First-principles data

Q: What does r²SCAN+rVV10 give for Ag3BiSe3 [R-3]?
A: The me* is 0.28 mₑ.

Q: What does r²SCAN+rVV10 give for Cs₂PaBr₆ [Fm3̄m]?
A: The me* is 7.60 mₑ.

Task: estimate the vdW-DF-C09 result for Zn₄S₂SeTe [I4̄2m].
Answer: me* 0.12 mₑ

Task: estimate the WC result for K₂NaLiSSe [Pmm2].
Answer: me* 0.28 mₑ

Task: estimate the DFT-r2SCAN result for Cd₃O₂ [Cc].
Answer: me* 0.42 mₑ

Task: estimate the HLE16 result for Be2Zn2Te3Se [C2] (remark: doubtful).
Answer: me* 0.34 mₑ

Q: What does r²SCAN+rVV10 give for Hg2CdS3 [Cmc21]?
A: The me* is 0.07 mₑ.

Q: What does r²SCAN+U give for Fe₃Cr₂V(PO₄)₆ [P1]?
A: The me* is 7.20 mₑ.

Task: estimate the SCAN result for As2S2Se [R-3m] (on the lattice of Sc2S2Se).
Answer: me* 0.18 mₑ

Q: What does WC give for Zn₆SiGe₂O₁₂ [P1]?
A: The me* is 0.30 mₑ.

Task: estimate the DFT-r2SCAN result for TlYIn₂O₆ [R3].
Answer: me* 0.27 mₑ

Task: estimate the HLE16 result for FrRbLuInI₆ [F4̄3m].
Answer: me* 0.54 mₑ

Task: estimate the r²SCAN+U+rVV10 result for KNiBr₃ [P6₃/mmc].
Answer: me* 5.40 mₑ

Task: estimate the DFT-r2SCAN result for Rb₃TlIn₂O₆ [C2/m].
Answer: me* 0.33 mₑ

Q: What does WC give for Al₄InP₂Sb₃ [Imm2] (+1.5% strain along [001], no Poisson relaxation)?
A: The me* is 0.13 mₑ.

Task: estimate the DFT-r2SCAN result for NaBiCu₂O₄ [P4/nmm].
Answer: me* 2.00 mₑ

Q: What does DFT-r2SCAN give for CaNbF₇ [P2₁/m]?
A: The me* is 16.00 mₑ.

Q: What does TM give for Na₂KAt₃ [P3̄m1]?
A: The me* is 0.22 mₑ.

Q: What does DFT-r2SCAN give for K2ZnH4 [Pnma]?
A: The me* is 0.79 mₑ.

Task: estimate the rVV10 result for TiAsPO₆F₂ [P3m1] (remark: doubtful).
Answer: me* 1.09 mₑ

Task: estimate the r²SCAN+rVV10 result for C₁₄H₁₂B₂O₄ [P2₁/c].
Answer: me* 2.50 mₑ

Task: estimate the DFT-HSE06 result for Rh₄Sb₄SeS₃ [R3] (+3% biaxial strain parallel to (0001), zero out-of-plane strain) (remark: doubtful).
Answer: me* 2.33 mₑ

Q: What does r²SCAN+rVV10 give for Sr₃Br₅Cl [P2/m]?
A: The me* is 0.39 mₑ.

Task: estimate the DFT-r2SCAN result for Cd₂Zn₃SSe₄ [Cm].
Answer: me* 0.12 mₑ